First-principles data

Within PET-OMat-S (machine-learned potential), CoCuSb [F-43m, No. 216] is found to have an E_f of 0.27 eV per atom.
Within PBEsol+DMFT at 600 K with a fixed double counting, Nb5Ge4 [Pnma, No. 62] is found to have a proportion of states on the magnetic ions at the poorer edge of the DMFT band gap, defined as 0 if the gap is absent or set by a broad band of 0.00 %.
Fe11Ti5O24 [P1] was studied in r2SCAN+U, where its magnetization M equals 0.50 μB/atom.
WP2O7 [P2_1, No. 4] was studied in r2SCAN+U, where its incompressibility equals 69 GPa.
Within HISS+SOC, RbHgInF6 [P312, No. 149] is found to have a lowest optical-branch frequency at the BZ center (negative for an imaginary mode) of 48.81 cm^-1.
Within HSE06, HfTaVC2 [R3m] (remark: doubtful: the average over energy may be far from the value at the Fermi level itself, and can even change the other way) is found to have a density of electronic states g(E) within roughly 0.4 eV on either side of the Fermi level of 0.373 states/eV per atom.
Within r2SCAN+rVV10 with HSE06 band edges, a nitrogen-on-selenium substitution (N_Se) in Sn2P2Se6 [P2_1/c, No. 14] (4e site (0.29, 0.7, 0.96)) (remark: further charges may be stable) is found to have a (0/−) acceptor level above the valence band of 0.15 eV and a (0/−) acceptor level below the conduction band of 1.56 eV.
Within r2SCAN, La2YRh [Cmcm, No. 63] is found to have a DOS at EF of 0.98 per eV per atom.
Within r2SCAN, Cu3AsSe2S2 [Fmm2] is found to have a solar absorptivity of the opaque material of 66 %, a T_vis of a 10 nm film of 47 %, a width of the energy range where the principal components of Re ε differ in sign of 0.00 eV and a mean interband ε″ (800–2500 nm) of 14.
LaRu2GeSi [I4mm] (on the lattice of LaCo2GeSi) was studied in HSE06, where its density of electronic states g(E) within roughly 0.2 eV on either side of the Fermi level equals 0.434 states/eV per atom.
Within r2SCAN, RbAg3SeS [C2/m, No. 12] is found to have a me* (DOS) of 0.20 m_e, a Nc at room temperature of 2.2e+18 per cm³, a splitting between the lowest and second-lowest conduction bands of 1.32 eV, an effective mass of a hole (m*h) of 0.62 m_e, an effective hole mass for density of states calculations of 2.2 m_e and a valence-band effective DOS at room temperature of 8.2e+19 per cm³.
Within r2SCAN with HSE06 band edges, a fluorine-on-tellurium substitution (F_Te) in Cu2ZnSiTe3S [Cm, No. 8] (2a position with (x, y, z) = (0.62, 0, 0.21)) is found to have a (+/0) donor level above the valence band of 1.08 eV and a (+/0) donor level below the conduction band of 0.02 eV.
LiRhNiIn [F-43m, No. 216] was studied in MACE-MPA-0 (machine-learned potential), where its lowest optical-branch frequency at the BZ center (negative for an imaginary mode) equals 139.4 cm^-1.
Within r2SCAN+rVV10, Tl4U3PuSe8 [R-3m, No. 166] is found to have a μ0M of 0.34 T and a Fermi-level spin polarization of 100 %.
Ti5Co4Ag [P4/mmm, No. 123] was studied in r2SCAN, where its volume dependence of the magnetic moment, ∂ln m/∂ln V equals 1.61 and its B equals 146 GPa.
Within r2SCAN + spin-orbit coupling, electrons in SrCaSn [Pnma] (remark: The undoped crystal's own electrons and holes change the coefficient by 10 μV/K or more up to 10¹⁸ per cm³ at 600 K and up to 10¹⁹ at 900 K, and the second set's often at heavier doping and lower temperature too. Those values hang on the gap, and on giving electrons and holes the same relaxation time. r2SCAN usually makes a gap too narrow. HSE06 gives these bands a gap of 0.64 eV) is found to have a Seebeck coefficient at 900 K and a carrier concentration of 1e+18 cm⁻³ of -276 uV/K, a Seebeck coefficient at 900 K and a carrier concentration of 1e+19 cm⁻³ of -364 uV/K, a Seebeck coefficient at 900 K and a carrier concentration of 1e+20 cm⁻³ of -229 uV/K and a Seebeck coefficient at 900 K and a carrier concentration of 1e+21 cm⁻³ of -112 uV/K.
Within r2SCAN, Cs13Rb [R-3, No. 148] is found to have a mean Cs Bader volume of 117.7 Å3 and a mean Rb Bader volume of 173.9 Å3.
Within r2SCAN, Pd3PtAg [C2/m, No. 12] is found to have a Vzz(Ag) of 1.65 ×10²¹ V/m².
Within r2SCAN+rVV10, Fm-3m RbI(100) on R-3c Ga2O3(01-12) is found to have a work of separation of 0.57 J m⁻², a smallest cross-interface atomic separation of 2.84 Å and an interfacial dipole shift of -1.21 eV.
Within r2SCAN, a (100)-oriented surface of ScInTiO5 [Pnma, No. 62] is found to have a surface energy of 0.95 J m⁻².
Cs2CaPu3O12 [P-1, No. 2] was studied in r2SCAN, where its hole mass 22° off the (010) normal equals 6.1 m_e and its hole effective mass at 2° from [10−1] equals 20 m_e.
CuSc2SbO6 [R3, No. 146] was studied in HSE06, where its computed minimum vertical gap between the valence and conduction bands equals 2.70 eV, its bandgap calculated with spin–orbit coupling (SOC) equals 2.53 eV and its computed minimum direct band gap with spin-orbit coupling equals 2.60 eV.
Within r2SCAN, Y3WB7 [Cmcm, No. 63] is found to have a density of states at the Fermi energy including spin-orbit interaction of 0.13 per eV per atom and a spin-orbit-corrected cohesive energy E_coh of 6.38 eV per atom.
Within PBEsol + spin-orbit coupling, MgTa3Ru4 [I4/mmm, No. 139] is found to have a plasma frequency ωp of 3.4 eV, an rms Fermi velocity of 0.36 ×10⁶ m/s, a D(EF) including both spins of 0.50 per eV per atom, an EPC constant λ of 0.41, a transport electron-phonon coupling constant of 0.52 and an energy below which phonons contribute 50% of the transport coupling constant λtr of 18 meV.